compound	method	result
InP (100) grown on Si (100)	r2SCAN+rVV10	shortest film–substrate distance 2.24 Å
Ni (110) grown on Li$_{3}$N (10-10)	r2SCAN+rVV10	shortest film–substrate distance 2.11 Å; dipole potential step across the interface 2.79 eV
P63/mmc Ti2AlC(0001) on Fm-3m NaI(100), fit 2	r2SCAN+rVV10	shortest film–substrate distance 2.89 Å; dipole potential step across the interface 3.01 eV
P6/mmm YGa2(10-11) on P4/nbm BaAl2Te4(100)	r2SCAN+rVV10	shortest film–substrate distance 3.02 Å; dipole potential step across the interface 0.205 eV
ZrNi$_{3}$ (0001) grown on InSe (0001) [P-6m2]	r2SCAN+rVV10	shortest film–substrate distance 2.27 Å; dipole potential step across the interface -0.184 eV
TiRu (110) grown on NaF (100), lattice match 2	r2SCAN+rVV10	shortest film–substrate distance 2.19 Å; dipole potential step across the interface 2.92 eV
P42/mnm RuO2(101) on I4/mmm Sr2ZnN2(110)	r2SCAN+rVV10	shortest film–substrate distance 2.18 Å; dipole potential step across the interface 2.22 eV
Ir (111) grown on Sr$_{3}$V$_{2}$O$_{8}$ (0001)	r2SCAN+rVV10	shortest film–substrate distance 2.21 Å; dipole potential step across the interface 3.77 eV
ZnAl$_{2}$O$_{4}$ (111) grown on ScAlN$_{2}$ (100) [wurtzite (11-20)]	r2SCAN+rVV10	shortest film–substrate distance 1.75 Å
cubic HfO$_{2}$ (110) grown on AlPO$_{4}$ (10-10)	r2SCAN+rVV10	shortest film–substrate distance 1.69 Å
MgAu (110) grown on InF$_{3}$ (0001)	r2SCAN+rVV10	shortest film–substrate distance 1.86 Å; dipole potential step across the interface -0.737 eV
TmAu (100) grown on As$_{2}$Te$_{3}$ (201)	r2SCAN+rVV10	shortest film–substrate distance 2.73 Å; dipole potential step across the interface -1.21 eV